Calculated properties

Q: What does GGA-PBEsol give for C2 Nb1 Ti1(110) surface in P4/mmm (4.4 Å film)?
A: The electronic DOS in a window of about ±0.2 eV centered on the Fermi energy is 0.381 states/eV per atom.

Task: estimate the GGA-PBEsol result for Al1 Ga3 P1 Sb3 in R3m (+0.5% biaxial strain in the (0001) plane).
Answer: electronic DOS in a window of about ±0.2 eV centered on the Fermi energy 0.047 states/eV per atom, energy difference ΔE with respect to the unstrained lattice 0.457 meV atom⁻¹ and ⟨σ∥⟩ (tension positive) 0.601 GPa

Q: What does HSE give for Co3 Fe1 Ga2(110) surface in P4/mmm (6.0 Å film)?
A: The electronic DOS in a window of about ±0.2 eV centered on the Fermi energy is 0.210 states/eV per atom, the spin polarization ratio near the Fermi energy is 1.99 % and the highest spin magnetic moment among all atomic sites is 3.341 μB.

Task: estimate the TPSS result for Ag1 Zn1 Zr1 in P-6m2 (remark: doubtful).
Answer: electronic DOS in a window of about ±0.2 eV centered on the Fermi energy 0.621 states/eV per atom

Q: What does HSE give for Si4 Ta3 Zr2(010) surface in P2_1/c (10.2 Å film)?
A: The electronic DOS in a window of about ±0.2 eV centered on the Fermi energy is 0.335 states/eV per atom.

Q: What does HSE give for a (10-10) surface slab of In3 Pt1 Sn2 Y3 (about 13 Å thick (on the ordered crystal's own axes), with Ge for the outermost Sn)?
A: The electronic DOS in a window of about ±0.2 eV centered on the Fermi energy is 0.272 states/eV per atom.

Q: What does r²SCAN give for Fe1 P2 Sr1 V1 in I-4m2 (remark: doubtful)?
A: The electronic DOS in a window of about ±0.2 eV centered on the Fermi energy is 0.398 states/eV per atom, the spin polarization ratio near the Fermi energy is -77.88 %, the modulus of rigidity (Hill average) is 34.71 GPa, the isotropic Young's modulus in the Voigt–Reuss–Hill (VRH) scheme is 89.71 GPa, the elastic constant C11 is 131.2 GPa and the elastic constant C12 is 44.76 GPa.

Q: What does revTPSS give for L12 Ni3Sn in Pm-3m (-1.5% biaxial strain in the (001) plane)?
A: The electronic DOS in a window of about ±0.2 eV centered on the Fermi energy is 0.645 states/eV per atom, the ⟨vF⟩ is 1.597 10⁵ m/s, the energy difference ΔE with respect to the unstrained lattice is 5.088 meV atom⁻¹ and the ⟨σ∥⟩ (tension positive) is -4.527 GPa.